Within r²SCAN+U, harmonic, ZnPt3O6 [Cmmm] (element: Zn) is found to have a lowest q = 0 optical phonon wavenumber at the r2SCAN+U level (negative for an unstable mode) of 100 1/cm, a highest Γ-point phonon frequency without LO-TO splitting (r2SCAN+U) of 741 1/cm, a lowest vibrational frequency among modes that double the unit cell (r2SCAN with Hubbard U, negative for an unstable mode) of 33 1/cm, a lowest phonon frequency ω_min in r2SCAN+U (negative if imaginary, otherwise set to 0) of 0 1/cm, a phonon ω_max (r2SCAN+U) of 779 1/cm and a r²SCAN+U mean phonon frequency ⟨ω⟩ of 390 1/cm.